Computed values

When N on O's site in Cd4OS3 (space group Pmn21) (in the growth that favours it most) is calculated with r²SCAN with HSE06 band edges, the E_f(q = +1, EF = E_VBM) is 3.20 eV, the E_f(q = 0, EF = E_VBM) is 3.09 eV and the E_f(q = -1, EF = E_VBM) is 4.08 eV.